Calculated properties

gallium arsenide in Cmc21, No. 36 by r²SCAN -> volume of the unit cell 182.0 Å³, number of formula units Z 4
ZrNa2Se2S in C2/m, No. 12 by r²SCAN -> unit cell volume 549.8 Å³, number of atoms in the cell 24, volume per atom 22.91 Å³
In2Ni3Cu in P-6m2, No. 187 by PBE -> conventional cell volume 98.26 Å³, number of formula units Z 1, volume per atom 16.38 Å³
RuCu3Al3 in R3m by HSE06 -> cell volume (hexagonal axes) 288.0 Å³, number of formula units Z 3, volume per atom 13.71 Å³
B7AlAs2Sb6 in Pm by r²SCAN -> volume of the unit cell (Z = 1) 292.9 Å³, volume per atom 18.31 Å³
Al2InYSc2N6 in P1, No. 1 by PET-OMAD-S (machine-learned potential) -> unit cell volume (12 atoms) 160.2 Å³
SnAl2Rh2 in P-3m1, No. 164 by rev-vdW-DF2 -> volume of the conventional unit cell (5 atoms) 84.50 Å³
MnBiO4 in P2/c, No. 13 by r2SCAN+U -> unit-cell volume 307.0 Å³, number of formula units Z 4